Computed values

TiSSe (Pc) by PET-OMAD-S (machine-learned potential) -> unit cell volume (Z = 4) 308.8 Å³
Pd<sub>2</sub>Ni<sub>3</sub>Cu<sub>2</sub> (Cm) by EAM (force field) -> unit cell volume 174.2 Å³, number of atoms in the cell 14
Al<sub>9</sub>Zr<sub>10</sub>C<sub>16</sub> (P6<sub>3</sub>/mmc) by r²SCAN -> unit cell volume (Z = 2) 856.8 Å³
TlCs<sub>2</sub>AsCl<sub>6</sub> (Fm-3m) by r2SCAN+rVV10 -> unit cell volume 1285 Å³, number of formula units Z 4
MnCoSiO<sub>4</sub> (Cc) by r2SCAN+U -> unit cell volume 333.5 Å³, number of atoms in the cell 28, volume per atom 11.91 Å³
Ge<sub>2</sub>Au<sub>2</sub>Te<sub>5</sub> (P-3m1) by rev-vdW-DF2 -> unit cell volume (9 atoms) 231.5 Å³
RuCoZr<sub>2</sub>Si<sub>2</sub> (C2/m) by vdW-DF3-opt1 -> unit cell volume 183.0 Å³, number of formula units Z 2
Al<sub>5</sub>N<sub>2</sub>P<sub>2</sub>As (R3m) by PET-OMat-S (machine-learned potential) -> unit cell volume (hexagonal axes) 504.6 Å³, number of atoms in the cell 30
AuTe2I (Pmma, no. 51) by PET-OMAD-S (machine-learned potential) -> unit cell volume (Z = 2) 239.2 Å³, volume per atom 29.89 Å³
Al<sub>3</sub>GaO<sub>6</sub> (Pmn2<sub>1</sub>) by r²SCAN -> unit cell volume 191.6 Å³, number of formula units Z 2
Sr3LaO4 (C2/m) by GGA-PBEsol -> unit cell volume (16 atoms) 266.7 Å³
CuPt<sub>4</sub>Sb<sub>3</sub> (R-3m) by r2SCAN+rVV10 -> unit cell volume (hexagonal axes) 1803 Å³, number of atoms in the cell 96, volume per atom 18.78 Å³
Mn<sub>3</sub>Tm<sub>3</sub>Sb<sub>4</sub> (Fdd2) by GGA-PBE -> unit cell volume (Z = 8) 1846 Å³
MoSbTe2 (P-3m1) by r2SCAN+D4 -> unit cell volume 220.8 Å³, number of formula units Z 2, volume per atom 27.60 Å³
Zn<sub>5</sub>CdSTe<sub>3</sub>Se<sub>2</sub> (Cm) by GGA-PBEsol -> unit cell volume (Z = 2) 607.8 Å³
ZnHgS<sub>2</sub> (P-3m1) by rev-vdW-DF2 -> unit cell volume 184.3 Å³, number of formula units Z 2, volume per atom 23.04 Å³